Calculated properties

B20 AlPt (P2$_1$3, No. 198), (111) plane strained biaxially by +1.6%, remaining dimensions unchanged / GGA-PBEsol / lowest optical phonon at the zone centre (negative if imaginary) 88.55 cm⁻¹
tetragonal CdP$_4$Sn$_2$Sr (I-4, No. 82) / PET-OMat-S (machine-learned potential) / lowest optical phonon at the zone centre (negative if imaginary) 44.92 cm⁻¹
Mn2Fe2PdPt (P2/m), on the lattice of Mn2Fe2PdNi / r²SCAN / lowest optical phonon at the zone centre (negative if imaginary) 92.81 cm⁻¹
rhombohedral AlCuSr$_2$ (R3m, No. 160) / HSE / lowest optical phonon at the zone centre (negative if imaginary) 62.13 cm⁻¹